DFT results

Task: estimate the DFT-HSE06 result for Cu2 Hf1 S1 Te2 (C2/m, No. 12).
Answer: computed electronic band gap 1.0 eV